Computed values

Within DFT (PBE), monoclinic RbLuBr4 (P2/c) is found to have a density ρ of 3.90 g/cc and a cohesion energy of 3.57 eV/atom.

Within r²SCAN+D4, triclinic (AsHCl2)(PHCl2) (P1) is found to have a density ρ of 2.16 g/cc and an energy above the lowest-energy combination of other phases of 104 meV per atom.

Within r2SCAN meta-GGA, 1H-CaAlSi is found to have a density ρ of 2.36 g/cc, a cohesion energy of 3.89 eV/atom and a Fermi-level density of states of 0.319 per eV per atom.

monoclinic Cs2CoFeO6 (Pm) was studied in r²SCAN+U, where its density ρ equals 3.89 g/cc.

monoclinic sodium metaborate (P21/c) was studied in r2SCAN meta-GGA, where its density ρ equals 2.13 g/cc and its cohesion energy equals 5.63 eV/atom. In the lab, NaBO2 (phase not stated) shows a density of 2.46 g/cm³ (298 K, hexagonal crystals).

rhombohedral Sr4Fe3ZrO12 (R-3) was studied in r²SCAN+U, where its density ρ equals 5.49 g/cc and its energy above the lowest-energy combination of other phases equals 26 meV per atom.

La2O2Se (Amm2) was studied in DFT (PBE), where its density ρ equals 5.66 g/cc and its cohesion energy equals 6.06 eV/atom.

Within r²SCAN+U, orthorhombic RbMnZrF7 (Cmcm) is found to have a density ρ of 3.99 g/cc and an energy above the lowest-energy combination of other phases of -7 meV per atom.

Ti2CGa MAX phase (P63/mmc) was studied in DFT (PBEsol), where its density ρ equals 5.522 g/cc, its mean nearest-neighbour (NN) spacing equals 2.271 Å, its a-axis lattice constant equals 3.044 Å, its unit-cell parameter c equals 13.30 Å and its avg. NN distance at the Ga site (12 neighbors) equals 2.926 Å. Experiment gives it a = 3.07, c = 13.52 Å (MAX phase).

Tm2AlB6 (Pbam) was studied in r2SCAN meta-GGA, where its density ρ equals 7.62 g/cc, its energy above the lowest-energy combination of other phases equals -5 meV per atom and its Fermi-level density of states equals 0.19 per eV per atom.

hexagonal ZrAl3C3 (P63/mmc) was studied in r²SCAN+rVV10, where its density ρ equals 4.25 g/cc, its energy above the lowest-energy combination of other phases equals 25 meV per atom, its cohesion energy equals 6.22 eV/atom and its Fermi-level density of states equals 0.13 per eV per atom.

rhombohedral Li3CuSn (R3m) was studied in r²SCAN+rVV10, where its density ρ equals 4.29 g/cc, its energy above the lowest-energy combination of other phases equals 52 meV per atom, its cohesion energy equals 2.78 eV/atom and its Fermi-level density of states equals 0.23 per eV per atom.

monoclinic rubidium hexafluorocobaltate(III) (C2/m) (no spin) was studied in r²SCAN+U, where its density ρ equals 4.09 g/cc.

rhombohedral Hg3UO6 (R-3) was studied in r²SCAN+rVV10, where its density ρ equals 9.89 g/cc, its energy above the lowest-energy combination of other phases equals 175 meV per atom and its cohesion energy equals 3.92 eV/atom.

orthorhombic Ba3SrCuO5 (Pmmn) was studied in r2SCAN meta-GGA, where its density ρ equals 5.93 g/cc, its energy above the lowest-energy combination of other phases equals 22 meV per atom and its cohesion energy equals 5.04 eV/atom.

NaMgHfH5 (P3m1) was studied in r2SCAN meta-GGA, where its density ρ equals 4.54 g/cc, its cohesion energy equals 2.91 eV/atom and its Fermi-level density of states equals 0.09 per eV per atom.